| formula | space group | system | method | calculated bandgap energy [eV] | measured |
|---|---|---|---|---|---|
| mercury sulfide HgS | P63/mmc | - | r2SCAN+D3(BJ) | 0.00 | HgS (trigonal): band gap = 2.0 eV (approximate value) |
| C16H16Se2 | P21/c | - | HSE06 | 4.22 | - |
| indium antimonide InSb | - | +2% uniaxial deformation along [110] | LDA | 0.00 | unstrained InSb (sphalerite, F-43m): band gap = 0.18 eV (at Γ) |
| intermetallic W3MnIr4 | I4/mmm | - | r2SCAN | 0.00 | - |
| Hf2TiNi4As4 | Pm | - | r2SCAN | 0.00 | - |
| Tl2Cu2ThTe4 | C2/m | - | HSE06 | 1.04 | - |
| In5Br4I | C2/m | - | SCAN | 1.55 | - |
| magnesium aluminum oxide MgAl10O16 | R3m | - | HSE06 | 6.57 | - |
| HfNi7 | P-6m2 | - | mBEEF | 0.00 | - |
| LaGeSbO6 | P312 | - | HSE06 | 5.52 | - |
| BaSb2Te4 | Cmcm | - | HSE06 | 0.42 | - |
| magnesium vanadium oxide Mg4VO5 | R-3m | - | HSE06 | 3.19 | - |